compound, symmetry, theory, hole mass (along b) [m_e], hole mass (along c) [m_e], hole mass (along a) [m_e]
Rb5SiAs3, Pnma, r2SCAN+rVV10, 1.9, 2.0, 6.8